Task: estimate the HSE06 result for perovskite InLaO3.
Answer: unit cell volume (20 atoms) 279.8 Å³

Q: What does HSE06 give for BaO3Pd in P6_3mc, No. 186?
A: The unit cell volume is 151.3 Å³ and the number of atoms in the cell is 10.

Task: estimate the PBEsol result for CaO5Se2 in C2/c, No. 15.
Answer: unit cell volume (32 atoms) 505.6 Å³

Task: estimate the r2SCAN result for C3Hf2NTi2 in R-3m, No. 166.
Answer: unit cell volume (hexagonal axes) 267.9 Å³ and number of atoms in the cell 24